Calculated properties

ordered TiW0.5Mo0.5SSe3 (space group No. 25), +1% biaxial strain parallel to (010)
functional: r²SCAN+D3(BJ)
density of states within about 0.4 eV of the Fermi level: 0.491 states/eV per atom
energy relative to the unstrained cell: 2.546 meV/atom
mean in-plane stress, positive in tension: 1.920 GPa

ordered PbZr0.75Ti0.25O3 (space group No. 1), zirconium vacancy, at (0.14, 0.69, 0.37), Wyckoff 1a
functional: r²SCAN with HSE06 band edges
unpaired electrons (charge +4): 0.00
unpaired electrons (charge +1): 1
unpaired electrons (charge -1): 1
unpaired electrons (charge -2): 0.00
unpaired electrons (charge -4): 0.00

Hf6RuTe2 (space group P-62m), 99Ru Mössbauer spectrum
functional: r2SCAN
isomer shift against Ru metal (Ru): 0.23 mm/s
quadrupole coupling (Ru): 1.28 mm/s
field gradient Vzz (Ru): 16.5 ×10²¹ V/m²
field gradient's asymmetry (Ru): 0.00

Ag2 As1 O6 V1 (space group No. 2), arsenic vacancy
functional: HSE06
remark: further charges may be stable
transition level above valence band (+1/0): 0.22 eV
transition level below conduction band (+1/0): 2.69 eV
transition level above valence band (0/-1): 1.21 eV
transition level below conduction band (0/-1): 1.70 eV
transition level above valence band (-1/-2): 1.40 eV
transition level below conduction band (-1/-2): 1.50 eV

half-Heusler ErNiSb
functional: r2SCAN
highest phonon frequency: 195 cm-1
highest longitudinal phonon frequency at gamma: 194 cm-1
mean phonon frequency: 141 cm-1
Debye temperature of the mean phonon frequency: 271 K
widest phonon gap: 0 cm-1
zero point energy: 26.2 meV/atom

Ni5 Pt7 (space group No. 25), under biaxial strain of +2% in the (010) plane, other dimensions fixed
functional: HSE06
magnetic moment: 0.6 μB/atom

Co3 Ga2 Mg1 (space group No. 123)
functional: r2SCAN
field gradient Vzz (Mg): 0.36 ×10²¹ V/m²
field gradient's asymmetry (Mg): 0.70
quadrupole coupling size (Mg): 1.76 MHz
highest NQR line (Mg): 0.488 MHz
field gradient Vzz (Ga): 0.97 ×10²¹ V/m²
field gradient's asymmetry (Ga): 0.15

Ba1 Pd2 S4 Sn1 (space group No. 5)
functional: r2SCAN
volume: 23 Å³/atom

Au2 La5 Ni2 (space group No. 64)
functional: r2SCAN
field gradient Vzz (Ni): -6.78 ×10²¹ V/m²
field gradient's asymmetry (Ni): 0.79
quadrupole coupling size (Ni): 26.6 MHz
highest NQR line (Ni): 14.6 MHz

LuScO3 (space group P63/mmc)
functional: r2SCAN
nearest neighbours (Sc–O): 2.03 Å
nearest neighbours (Lu–O): 2.26 Å

Ge1 Mn6 V5 (space group No. 65), (010) face, film 6.0 angstroms in thickness
functional: r²SCAN+rVV10
remark: doubtful
density of states within about 0.2 eV of the Fermi level: 0.765 states/eV per atom
spin polarisation near the Fermi level: -27.26 %
largest spin moment on one atom: 3.520 μB

Ca4Pd2AgAu (space group R-3m)
functional: r2SCAN
states at the Fermi level: 0.47 per eV per atom